Simulation summary

crystal, symmetry, theory, highest mode slope [cm-1/GPa], highest mode Gruneisen parameter, least Gruneisen parameter of modes from 50 cm-1, bulk modulus [GPa]
SrZn2P2, P-3m1, r2SCAN, 5.0, 1.15, 0.8, 70
elpasolite Cs₂NaHoCl₆, -, r2SCAN+rVV10, 13.2, 1.10, 0.3, 25